First-principles data

r²SCAN+rVV10 predicts that a (0001)-oriented surface of TiCaBr6 in R3, rhombohedral has a surface semilocal ionisation energy of 7.28 eV and a surface semilocal electron affinity of 5.52 eV.
r²SCAN+rVV10 gives a (001)-oriented surface of SnLi2S3 in C2/c, monoclinic a surface semilocal ionisation energy of 4.66 eV and a surface semilocal electron affinity of 2.88 eV.
r²SCAN+rVV10 predicts that a (112)-oriented surface of scheelite YLiF4 (against: GaAs) has a surface semilocal ionisation energy of 9.48 eV and a surface semilocal electron affinity of 0.59 eV.
r²SCAN+rVV10 gives the (0001) surface of YOCl in R-3m a surface semilocal ionisation energy of 8.23 eV and a surface semilocal electron affinity of 3.48 eV.